DFT results

formula & space group & functional & strongest IR peak position [cm⁻¹] & integrated intensity of the strongest infrared absorption band [km/mol] & infrared intensity sum [km/mol] & maximum polar-mode LO frequency ω$_{LO}$ [cm⁻¹] \\
\hline
La$_{13}$Gd$_{3}$O$_{24}$ & C2, monoclinic & r²SCAN and HSE06 & 295 & 4781 & 36134 & 561 \\
LaEr3S6 & P21/m & r²SCAN & 184 & 1273 & 4942 & 348 \\
SrBiNbO$_{6}$ & P$\bar{3}$1c, trigonal & r²SCAN & 233 & 3144 & 8922 & 644 \\
double perovskite Ca$_{2}$ScSbO$_{6}$ & - & r²SCAN & 617 & 818 & 8974 & 752 \\